Simulation summary

compound & symmetry & case & experiment & theory & remark & result \\
\hline
PbGaNaO$_{4}$ & I$\bar{4}$, No. 82 & - & - & PBEsol & - & lowest optical phonon at the zone centre (negative if imaginary) 133.0 cm⁻¹ \\
ordered HgBr$_{0.5}$I$_{0.5}$ & P4$_{2}$cm, No. 101 & fixed Au$_{2}$BrI cell & - & HSE06+D3(BJ) & doubtful: it relaxed to a cell whose proportions differ from the given one's by over 8% & lowest optical phonon at the zone centre (negative if imaginary) -85.84 cm⁻¹ \\
AlPO$_{4}$ & P2$_{1}$, No. 4 & under biaxial strain of +2.4% in the (001) plane, other dimensions fixed & - & PET-OMat-S (machine-learned potential) & - & lowest optical phonon at the zone centre (negative if imaginary) 13.08 cm⁻¹ \\
GaCe$_{3}$N & Pm$\bar{3}$m, No. 221 & - & - & MACE-MPA-0 (machine-learned potential) & - & lowest optical phonon at the zone centre (negative if imaginary) 55.18 cm⁻¹ \\
SnAgAu & F$\bar{4}$3m, No. 216 & - & - & LDA & - & lowest optical phonon at the zone centre (negative if imaginary) 116.3 cm⁻¹ \\
Al$_{4}$P$_{2}$AsSb & I$\bar{4}$2m, No. 121 & - & - & PBEsol & - & lowest optical phonon at the zone centre (negative if imaginary) 99.69 cm⁻¹ \\
Te & P3$_{1}$21, No. 152 & - & - & LDA & doubtful: it relaxed to a cell whose proportions differ from the given one's by over 8% & lowest optical phonon at the zone centre (negative if imaginary) 81.65 cm⁻¹ \\
CoSn4 & Ccce & - & - & MACE-MPA-0 (machine-learned potential) & - & lowest optical phonon at the zone centre (negative if imaginary) 39.01 cm⁻¹ \\
K$_{2}$RbCsOI$_{2}$ & I4mm, No. 107 & - & - & PET-MAD-S 1.6 (machine-learned potential) & - & lowest optical phonon at the zone centre (negative if imaginary) 35.19 cm⁻¹ \\
AgAu$_{5}$ & P$\bar{6}$2m, No. 189 & +2.25% shear, axes [0001] and [11$\bar{2}$0] & - & r2SCAN & - & lowest optical phonon at the zone centre (negative if imaginary) 41.23 cm⁻¹ \\
InZnPdBa & R3m, No. 160 & - & - & HSEsol & - & lowest optical phonon at the zone centre (negative if imaginary) 58.53 cm⁻¹ \\
Zr2CoNi & P21/m & +1% biaxial strain in the (001) plane & - & EAM (force field) & doubtful: it relaxed to a cell whose proportions differ from the given one's by over 8% & lowest optical phonon at the zone centre (negative if imaginary) 34.63 cm⁻¹ \\
ZrHf$_{2}$SSe$_{5}$ & P3m1, No. 156 & - & - & r2SCAN+D3(BJ) & - & lowest optical phonon at the zone centre (negative if imaginary) 18.39 cm⁻¹ \\
CO$_{2}$ & C2, No. 5 & - & CO2 (solid, Pa-3): refractive index = 1.41 (at 589 nm) & PBEsol & - & lowest optical phonon at the zone centre (negative if imaginary) 145.5 cm⁻¹; mean electronic relative permittivity 2.791; long-wavelength refractive index (mean over directions) 1.671 \\
AsNO & Cc, No. 9 & - & - & PBEsol & - & lowest optical phonon at the zone centre (negative if imaginary) 173.3 cm⁻¹; mean lattice thermal conductivity at 300 K 22.92 W/(m K); mean lattice thermal conductivity at 300 K with a single isotope of each element 22.93 W/(m K) \\
α-Ti & - & ε_[11$\bar{2}$0] = +0.5%, uniaxial & - & AM05 & - & lowest optical phonon at the zone centre (negative if imaginary) 128.2 cm⁻¹ \\